First-principles data

formula	symmetry	method	result
thallium tetrathiophosphate	Pnma	r2SCAN meta-GGA	unit cell volume 887.4 Å³; number of formula units Z 4
N₂IO₆Br	C2	r2SCAN+D4	conventional cell volume 375.6 Å³; number of atoms in the cell 20
TiO2	Pna21	r2SCAN meta-GGA	cell volume (12 atoms) 290.6 Å³; volume per atom 24.22 Å³
La2ZnVO6	R-3	PBE+U	cell volume V (hexagonal axes) 373.8 Å³; number of formula units Z 3
hexagonal lanthanum(III) oxide	-	r2SCAN meta-GGA	unit cell volume (5 atoms) 82.15 Å³
Co2PtFe4	I4mm	r2SCAN meta-GGA	unit cell volume 170.0 Å³; number of formula units Z 2
HfZr₂Zn₃Al₆	C2/m	DFT (PBEsol)	unit-cell volume (24 atoms) 392.5 Å³
CsHf2N3	I4/mmm	r2SCAN meta-GGA	unit cell volume (Z = 2) 192.8 Å³